tetragonal Pd5SnGe (space group P4/mmm), V_{Pd} (q = 0) (11-fold site), supercell size: 28 atoms / BEEF-vdW / electronic density of states near the Fermi level (within about 0.4 eV): 0.255 states/eV per atom
Na2LiAg3C6 (space group R32), +1.5% uniaxial strain along [11-20] / r²SCAN / volume: 19.8 A^3/atom
tetragonal BaNiSn3 (space group I4mm), under biaxial strain of -2% in the (001) plane / r²SCAN / wavenumber of the lowest-lying optical phonon at the Brillouin zone centre (negative if imaginary): 77.84 cm⁻¹
orthorhombic TiW5Cr6 (space group Immm) / r²SCAN / volume dependence of the magnetic moment, ∂ln m/∂ln V: 7.63 / bulk modulus: 259 GPa
tetragonal Li7MnN4 (space group P4_2/nmc) / r²SCAN / splitting between the top valence band and the next same-spin band: 0.33 eV
rhombohedral As3Se2 (space group R-3m) / r2SCAN+rVV10 / absorption cross section per unit volume of a small sphere in water from 400 to 700 nm: 6.2 μm²/μm³ / absorption cross section per unit volume of a small sphere in water from 700 to 1350 nm: 6.3 μm²/μm³
BaNiC2 (space group Amm2), holes / r2SCAN + spin-orbit coupling (remark: The undoped crystal's own electrons and holes change the coefficient by 10 μV/K or more up to 10¹⁸ per cm³ at 300 K, up to 10²⁰ at 600 K and up to 10²⁰ at 900 K, and the second set's often at heavier doping and lower temperature too. Those values, of which some even have their sign reversed, hang on the gap, and on giving electrons and holes the same relaxation time. r2SCAN usually makes a gap too narrow. HSE06 gives these bands a gap of 0.77 eV) / maximum power factor per unit relaxation time (PF/τ) at 300 K: 9.7 ×10¹⁰ W/(m K² s) / maximum power factor per unit relaxation time (PF/τ) at 600 K: 29 ×10¹⁰ W/(m K² s) / maximum power factor per unit relaxation time (PF/τ) at 900 K: 47 ×10¹⁰ W/(m K² s)
CrMnCu6 (space group P4/mmm) / GGA-PBEsol (remark: not the ground state) / density: 8.341 g/cm^3 / mean nearest-neighbour distance: 2.571 angstrom / unit cell dimension a: 3.651 angstrom / lattice constant c: 7.294 angstrom / average distance from the Cu site to its 12 nearest neighbors: 2.580 angstrom
BiAsO4 (space group I41/a) / GW (G₀W₀@r2SCAN) / calculated band-gap energy: 4.89 eV
CoRuS2 (space group P-4m2) / r2SCAN+rVV10 / bare plasma frequency ωpl: 3.60 eV / rms band velocity at the Fermi level: 5.04 ×10⁵ m/s / figure of merit ρ0λ: 19.4 ×10⁻¹⁶ Ω m² / ωp,min: 1.21 eV / ħω_p (max): 4.32 eV / resistivity scaling figure of merit ρλ for the best axis: 13.5 ×10⁻¹⁶ Ω m²
chalcopyrite CuGaSe2, Ga_{Cu} / r2SCAN with HSE06 band edges / number of unpaired electrons in the +2 charge state: 0.00 / number of unpaired electrons in the +1 charge state: 1 / number of unpaired electrons in the 0 charge state: 0.00
tetragonal BaAu3Ga4 (space group P4/mmm) / r²SCAN / nearest-neighbour bond length d(Au–Ga): 2.64 angstrom / nearest-neighbour bond length d(Ba–Au): 3.51 angstrom
zeta-Nb2O5 / r2SCAN+D3(BJ)-ATM / calculated widest DOS gap near the Fermi level EF: 3.077 eV / calculated ε(lowest unoccupied) − ε(highest occupied): 3.077 eV; vs experiment: Nb2O5 (phase not stated): band gap = 3.4 eV (approximate)
orthorhombic Cs2HgPuBr6 (space group Pmmn) / r2SCAN+U / volume: 47.0 A^3/atom
AgCuCdSiTe4 (space group I-4), N on Te's site / HSE / (0/−) acceptor level above the valence band: 0.04 eV / (0/−) acceptor level below the conduction band: 1.13 eV
tetragonal ZrIn2Ga (space group I4/mmm) / OFR2 / volume: 20.2 A^3/atom
tetragonal CrMnPt14 (space group P4/mmm) / r²SCAN / net magnetic moment μ: 0.14 μB/atom
orthorhombic Sr2ZnS3 (space group Pnma), Zn_{Sr}, 4c site (0.24, 0.25, 0.96) / r2SCAN with HSE06 band edges (remark: further charges may be stable) / ZPL for capture of a valence-band hole (initial charge state -1): 2.79 eV / lattice relaxation energy for hole capture by the -1 charge state: 0.56 eV / avg. phonon energy (h⁺ capture at q = -1): 33 meV / classical barrier for nonradiative hole capture in charge state -1: 2.23 eV / peak photon energy emitted if hole capture by the -1 charge state is radiative: 2.23 eV / emission FWHM at 300 K for hole capture in charge state -1: 0.43 eV
hexagonal perovskite Ba5Ta4O15, 300 K / r²SCAN / size of cubic forces relative to harmonic forces in per cent for classical thermal motion: 15 / percentage share of four-phonon interactions in the scattering of heat-conducting phonons: 8 / percentage contribution of tunneling to thermal conductivity: 13
tetragonal YPtAuGa2 (space group P4/nmm) / r²SCAN / EFG Vzz (Y): 4.96 ×10²¹ V/m² / Y-site field-gradient asymmetry parameter: 0.00
sinoite (Si2N2O), Al_{Si}-V_{N} pair / PBE0 (remark: Al_Si–v_N can rearrange into a lower defect) / (0/−) acceptor level above the valence band: 4.57 eV / (−/2−) double acceptor level above the valence band: 5.14 eV
CsIrTe2 (space group P-3m1) / r²SCAN (remark: doubtful) / me*: 0.36 mₑ
orthorhombic BaSrMgAsP (space group Cmc2_1) / r2SCAN + spin-orbit coupling / intrinsic thermopower at 600 K with a scattering rate proportional to the density of states: -797 uV/K / intrinsic thermopower at 900 K with a scattering rate proportional to the density of states: -614 uV/K
orthorhombic BaMg5Cu2 (space group Immm) / r²SCAN / EFG Vzz (Ba): 6.11 ×10²¹ V/m² / Ba-site field-gradient asymmetry parameter: 0.83 / Ba quadrupolar coupling constant CQ (absolute value): 34.9 MHz / highest pure quadrupole resonance frequency of barium: 19.3 MHz / EFG Vzz (Cu): -0.87 ×10²¹ V/m² / Cu-site field-gradient asymmetry parameter: 0.32